monoclinic Al2O3(100)/BaMoO4(001) junction by r²SCAN+rVV10 → W_sep 0.86 J/m², d_min (film–substrate) 2.02 Å, interface dipole 0.78 eV
Ruddlesden-Popper rubidium tetrachlorocadmate, H_i by DFT-HSE06 → transition level (−/+) above Ev 3.32 eV, transition level (−/+) below Ec 1.26 eV
ScTh4O4S5 in #139 by r²SCAN, from the optical spectrum → plasma frequency of the conduction electrons 2.28 eV
thallium indium sulfide in #166 by DFT-r2SCAN → E_above_hull 0.0 meV/atom, E_coh per atom 3.30 eV atom⁻¹, crystallographic density Dx 6.56 g/cm³, formation enthalpy with spin-orbit coupling -0.662 eV atom⁻¹
Y2In3Al3 in Pmmm by LDA (VWN) → electronic DOS in a window of about ±0.2 eV centered on the Fermi energy 0.445 states/eV per atom
Sc2Ni2Sn in #127 by DFT-r2SCAN → room-temperature resistivity 27.0 micro-ohm cm
Fr2LiIr(CN)6 in Fm-3m by DFT-r2SCAN → electron DOS effective mass 0.50 m_e, effective DOS Nc (T = 300 K) 8.7e+18 cm^-3, energy offset of the second conduction band from the first 0.17 eV, hole effective mass mh* 2.9 m_e, DOS effective mass m*_DOS (holes) 12 m_e, NV (300 K) 1e+21 cm^-3
Li2Fe3PtO8 in R-3m by r²SCAN+U → worst-axis ρ0λ 52.1 ×10⁻¹⁶ Ω m², spin polarization of the current 100 %
CsWCl6 in C2/c, (111) surface, ending in Cl over Cl, Cl, Cl and Cs by r²SCAN+U+rVV10 → scalar surface stress ½ Tr f (positive if tensile) 0.1 N/m
Hf2TiO6 in #136, at 300 K by DFT-r2SCAN → κph 7.4 W m-1 K-1, phonon thermal conductivity of the isotopically pure crystal 7.4 W m-1 K-1, lattice thermal conductivity at a grain size of 100 nm 5.1 W m-1 K-1, lattice contribution to the thermal diffusivity 2.7 mm²/s, volumetric heat capacity at constant volume 2.69 MJ/(m³ K), heat-capacity-weighted anharmonic phonon linewidth as a percentage of frequency 3.2
Li8TcO6 in #148 by r²SCANh → magnetic moment per atom 0.00 μ_B/atom
CdSc2Ag in #123, on the lattice of CdY2Ag by DFT-r2SCAN → mean NN distance 3.152 Å, average of the 14 shortest interatomic distances from the Sc site 3.401 Å
BaAsS3 in P21/c by r²SCAN+rVV10 → B/G 2.23, longitudinal speed of sound 3.48 km/s, transverse acoustic velocity 1.84 km/s, Debye velocity 2.06 km/s, Debye temperature 204 K, minimum lattice thermal conductivity 0.44 W m-1 K-1
Mo3Os on Si(110) by DFT-r2SCAN → specific interface energy γi 0.67 J/m²
SrB2Se6 in #36 by r²SCAN+rVV10 and r²SCAN → phonon frequency ω of the mode with the highest Raman intensity 279 1/cm, area percentage of the strongest Raman peak 36, Raman scattering efficiency of the most intense mode 3200 ×10⁻⁹ per cm per sr, Raman efficiency (total) 8700 ×10⁻⁹ per cm per sr, isotropic average of the electronic dielectric tensor 5.65
Rb5CuO2Te in #123 by DFT-r2SCAN → V/N 32.8 Å³/atom
AgCd2AlTe4 in #121, +3% biaxial strain in the (001) plane, other dimensions held by DFT-PBEsol → lowest zone-centre optic mode frequency (negative when imaginary) 37.84 1/cm
Al3Ru/amorphous HfSiO4 interface by DFT-r2SCAN (remark: a learned potential made the glass; this method failed a lab check: effective work function on HfO₂) → metal gate effective work function 3.956 eV
Cs2Pu3O8(TeO3)2 in #2 by r²SCAN+U → depth of the other spin channel's band edge below the valence band maximum 0.35 eV, onset of opposite-spin states above the bottom of the conduction band 0.41 eV
YSi3N5 in P212121, Al on Si's site, site 4a at 0.04 0.96 0.04 by r²SCAN with HSE06 band edges (remark: further charges may be stable) → acceptor level (−/0) above Ev 0.98 eV, acceptor level (−/0) below Ec 4.16 eV
PbSbTe3 in #160 by r²SCAN+rVV10 → crystallographic density Dx 7.18 g/cm³, E_compound − E_competing phases 76 meV/atom, E_coh per atom 2.87 eV atom⁻¹, DOS(EF) 0.66 per eV per atom
CaLaPdPt in #38 by DFT-r2SCAN → CIELAB lightness L* 73, color coordinate a* -1, b* value 0.00, CIELAB chroma C* 1
Cu2ZnGeSe2S2 in Fmm2 by r²SCAN + SOC (remark: The undoped crystal's own electrons and holes change the coefficient by 10 μV/K or more up to 10¹⁸ per cm³ at 600 K and up to 10¹⁹ at 900 K, and the second set's often at heavier doping and lower temperature too. Those values, of which some even have their sign reversed, hang on the gap, and on giving electrons and holes the same relaxation time. r2SCAN usually makes a gap too narrow. HSE06 gives these bands a gap of 1.13 eV) → undoped thermopower at room temperature with ∇T along c -485 uV/K, undoped thermopower at 600 K with ∇T along c -242 uV/K, undoped thermopower at 900 K with ∇T along c -145 uV/K
Ba2Sr4Ca5 in #12 by DFT-r2SCAN → formation enthalpy 0.06 eV atom⁻¹
AgBi(SeO4)2 in #82 by DFT-r2SCAN (remark: elastically unstable) → stiffness matrix element C16 25.7 GPa
AuSn4(010)/Ba2SnO4(001) junction by r²SCAN+rVV10 → d_min (film–substrate) 2.17 Å, interface dipole 2.49 eV
BaMg2Cu in Cmcm by DFT-r2SCAN → wavelength of the dip in reflectivity 690 nm, dip reflectivity R_dip 56 %
Zn3Sn2O7 in #36 by DFT-r2SCAN → avg. Bader vol. (Zn) 9.7 Å3, avg. Bader vol. (Sn) 9.8 Å3, avg. Bader vol. (O) 12.0 Å3
Y2SiO5(11-1)/SrMg2Sb2(0001) junction by r²SCAN+rVV10 → W_sep 1.18 J/m², d_min (film–substrate) 1.95 Å, interface dipole -1.16 eV
Ba2Rh3Bi4 in #69 by r²SCAN+rVV10 → magnetic moment per atom 0.09 μ_B/atom
Mn3Fe2 in R-3m by DFT-r2SCAN → crystallographic density Dx 6.80 g/cm³, E_compound − E_competing phases 157 meV/atom, E_coh per atom 3.65 eV atom⁻¹, DOS(EF) 0.74 per eV per atom
Li10N3Br in #187 by DFT-r2SCAN → V/N 12.9 Å³/atom